Calculated properties

crystal; symmetry; case; theory; remark; result
Al2BaO14P4; P-1; chlorine on the oxygen site, site 2i at 0.07 0.68 0.26; r²SCAN with HSE06 band edges; -; "zero-phonon line for electron capture in charge state 0 3.90 eV; relaxation energy for electron capture in charge state 0 2.29 eV; average phonon energy ⟨ħω⟩ for electron trapping at a defect of charge 0 61 meV; classical ΔEb for nonradiative electron capture at charge 0 0.28 eV; peak emission energy Eem for electron capture at charge 0 (if radiative) 1.60 eV; photoluminescence linewidth at 300 K for recombination of a conduction-band electron with the defect in charge state 0 0.97 eV"
rhombohedral BiI3; R-3; vacant iodine site; r²SCAN+rVV10 with HSE06 band edges; further charges may be stable; "0–0 transition energy for hole capture starting from charge state -1 1.57 eV; Franck-Condon shift dFC for capture of a hole by a center of charge -1 0.58 eV; mean phonon energy ħω for hole capture at q = -1 9 meV; lower limit on the Huang–Rhys factor for hole capture by a center of charge -1 66.5; classical barrier ΔEb for non-radiative hole capture in the -1 charge state 0.42 eV; emission peak energy for radiative hole capture in charge state -1 0.99 eV"
1T-S2Zr; -; nickel on the zirconium site; HSE06; further charges may be stable; "zero-phonon line for electron capture in charge state -1 1.07 eV; relaxation energy for electron capture in charge state -1 0.58 eV; average phonon energy ⟨ħω⟩ for electron trapping at a defect of charge -1 30 meV; S (Huang–Rhys, lower bound) for e⁻ capture at q = -1 19.2; classical ΔEb for nonradiative electron capture at charge -1 0.10 eV; peak emission energy Eem for electron capture at charge -1 (if radiative) 0.49 eV"
alpha-B3LaO6; -; magnesium on the lanthanum site; r²SCAN with HSE06 band edges; further charges may be stable; "zero-phonon line for electron capture in charge state 0 5.70 eV; relaxation energy for electron capture in charge state 0 1.38 eV; average phonon energy ⟨ħω⟩ for electron trapping at a defect of charge 0 95 meV; classical ΔEb for nonradiative electron capture at charge 0 3.37 eV; peak emission energy Eem for electron capture at charge 0 (if radiative) 4.32 eV; photoluminescence linewidth at 300 K for recombination of a conduction-band electron with the defect in charge state 0 0.87 eV"